Simulation summary

| crystal | space group | method | result |
|---|---|---|---|
| monoclinic dibarium trisilicate (Ba₂Si₃O₈) | #14 | r²SCAN | C11 97.0 GPa; C12 38.8 GPa; C13 54.9 GPa; C22 109 GPa; C23 32.2 GPa; C33 117 GPa |
| orthorhombic NbICl₃ | #71 | r2SCAN+rVV10 | V/N 28.4 Å^3/atom |